Simulation summary

Compound & Space group & Theory & Remark & Result \\
\hline
CsCl-type CsI & Pm-3m & PBEsol+D3(BJ) & - & conventional cell volume 85.20 Å³; number of formula units Z 1 \\
orthorhombic CaCo2Si3 & No. 63 & r²SCAN & - & conventional cell volume 340.3 Å³; number of formula units Z 4 \\
orthorhombic Al4CO4 (aluminium tetraoxycarbide) & No. 36 & PET-OMAD-S+D3(BJ) (machine-learned potential) & - & cell volume V (Z = 4) 442.4 Å³; volume per atom 12.29 Å³ \\
orthorhombic NbV2W3Mo6 & No. 65 & r²SCAN & - & unit-cell volume (Z = 2) 371.8 Å³; volume per atom 15.49 Å³ \\
tetragonal MnS (manganous sulfide) & No. 119 & GGA-PBEsol & - & unit cell volume 77.14 Å³; number of formula units Z 2 \\
antifluorite Na2S & Fm-3m & r²SCAN & - & unit cell volume (Z = 4) 275.9 Å³ \\
orthorhombic TaTiCo & No. 46 & r²SCAN & - & volume of the unit cell (Z = 4) 178.3 Å³; volume per atom 14.85 Å³ \\
Nb6InSb & Pm-3 & r²SCAN & - & volume of the conventional unit cell (8 atoms) 148.6 Å³ \\
monoclinic TiW4 & No. 12 & PW91 & - & unit cell volume (Z = 2) 161.6 Å³; volume per atom 16.16 Å³ \\
cubic Ne (neon) & No. 229 & rVV10 & doubtful: two programs disagree under rVV10 & unit-cell volume 33.83 Å³; number of atoms in the cell 2 \\
trigonal TaMo2CN2 & No. 156 & r²SCAN & - & volume of the conventional unit cell (Z = 1) 62.64 Å³ \\
anti-NiAs-type niobium(III) nitride & - & RPBE & - & unit cell volume 44.36 Å³; number of formula units Z 2 \\